Simulation summary

PBEsol gives ordered ScSe0.5S0.5 [R-3m] (remark: without LO-TO splitting) a highest phonon wavenumber at q = 0 (without LO–TO splitting) of 355 1/cm. r²SCAN gives glaserite-type Rb3LuP2O8 (remark: has imaginary modes; without LO-TO splitting) a highest phonon wavenumber at q = 0 (without LO–TO splitting) of 1146 1/cm. PBEsol predicts that Zn3Cd2S2Te3 [R3m] (+2.4% (0001) biaxial strain, out-of-plane dimension fixed) (remark: without LO-TO splitting) has a highest phonon wavenumber at q = 0 (without LO–TO splitting) of 299 1/cm. HSE06 predicts that CuInTe2 [I-42d] (-1.5% biaxial strain in the (110) plane) (remark: without LO-TO splitting) has a highest phonon wavenumber at q = 0 (without LO–TO splitting) of 176 1/cm.